Calculated properties

[r2SCAN meta-GGA] Y₆Pd₂Zn (space group Immm, no. 71): ρ = 5.73 g/cc, ΔE vs. competing phases = 17 meV atom⁻¹, E_coh per atom = 4.31 eV atom⁻¹, electronic density of states at the Fermi level N(EF) = 0.98 per eV per atom
[r2SCAN meta-GGA] Sc2RhCu (space group Fm-3m): absorptive part of the interband relative permittivity at 0.5 eV = 98, absorptive part of the interband relative permittivity at 0.75 eV = 28, absorptive part of the interband relative permittivity at 1 eV = 16, absorptive part of the interband relative permittivity at 1.25 eV = 11, absorptive part of the interband relative permittivity at 1.5 eV = 8.1, absorptive part of the interband relative permittivity at 2 eV = 8.8
[r²SCAN+rVV10] La₄SnAsSe₂ (space group P2/m, no. 10): absorptive part of the interband relative permittivity at 0.5 eV = 3.4, absorptive part of the interband relative permittivity at 0.75 eV = 3.3, absorptive part of the interband relative permittivity at 1 eV = 5.8, absorptive part of the interband relative permittivity at 1.25 eV = 8.1, absorptive part of the interband relative permittivity at 1.5 eV = 8.1, absorptive part of the interband relative permittivity at 2 eV = 6.9
[r2SCAN meta-GGA] Mg3Rh2Cd3 (space group P-62m): absorptive part of the interband relative permittivity at 3 eV = 16, absorptive part of the interband relative permittivity at 5 eV = 3.6